At the r2SCAN+rVV10 level, orthorhombic LaInO3 [Pnma] shows a cell volume (Z = 4) of 279.2 Å³ and a volume per atom of 13.96 Å³.
At the LDA level, Sc2GeS4 [R-3m] shows a cell volume (hexagonal axes, Z = 3) of 441.1 Å³.
At the r2SCAN+rVV10 level, Lu(SeO3)F [P21/c] shows a unit cell volume (24 atoms) of 304.6 Å³ and a volume per atom of 12.69 Å³.
At the PBEsol level, Ga2Al3P5 [I-4m2] shows a unit cell volume (20 atoms) of 406.7 Å³.
According to r²SCAN, Cd3Zn3S2Se4 [Cm] has a unit cell volume of 590.1 Å³ and a number of formula units Z of 2.
According to HSE06+D3, Al2CS [P-3m1] has a conventional cell volume (8 atoms) of 118.6 Å³.
According to PET-MAD-S 1.6 (machine-learned potential), Sn2Pb3Si3 [R3m] has a unit cell volume (hexagonal axes) of 755.7 Å³ and a number of formula units Z of 3.
According to LDA, MnGe2 [I4/mcm] (remark: doubtful) has a conventional cell volume of 161.3 Å³ and a number of formula units Z of 4.